Simulation summary

| formula | space group | method | remark | result |
|---|---|---|---|---|
| SrCaPtAg | F-43m | r2SCAN | - | Drude plasma energy ħΩ_p 4.97 eV; rms electron group velocity at EF 6.34 ×10⁵ m/s; resistivity–mean free path product (ρλ) 14.1 ×10⁻¹⁶ Ω m² |
| bcc W(110) on tetragonal Ba4Sb2O(001), coincidence cell 2 | - | r2SCAN+rVV10 with HSE06 band edges | this method failed a lab check: a barrier's change between two metals on one substrate | n-type Schottky barrier -0.115 eV; p-type Schottky barrier 1.07 eV |
| litidionite (KNaCuSi4O10) | - | r2SCAN | - | bulk elastic modulus 49 GPa |
| BiInIrO6 | P-31c | r2SCAN | - | abs(m_spin) on Ir (SOC) 0.90 μ_B; abs(m_spin) on O (SOC) 0.13 μ_B |
| Mo(PO4)2 | P-3m1 | r2SCAN+rVV10 | - | nearest-neighbour P–O distance 1.46 Å; nearest-neighbour Mo–O distance 1.88 Å |
| Li2BaSiS4 | I-42m | r2SCAN | - | √⟨u_c²⟩ of Li at 298 K 0.168 Å; r.m.s. amplitude of thermal vibration of Li transverse to the c-axis at T = 298 K 0.136 Å; √⟨u_c²⟩ of Ba at 298 K 0.100 Å; r.m.s. amplitude of thermal vibration of Ba transverse to the c-axis at T = 298 K 0.102 Å; √⟨u_c²⟩ of Si at 298 K 0.096 Å; r.m.s. amplitude of thermal vibration of Si transverse to the c-axis at T = 298 K 0.087 Å |
| Bi2Cu2O2TeSe | P4mm | r2SCAN | - | shear modulus of elasticity 28.8 GPa; E-modulus 77.0 GPa; Poisson's ratio σ 0.34; theoretical density 8.82 g/cc; inverse volume compressibility 78.5 GPa; A^U 0.76 |
| Ca4Ru6O19 | I23 | r2SCAN and HSE06 | - | static relative permittivity 24.5 |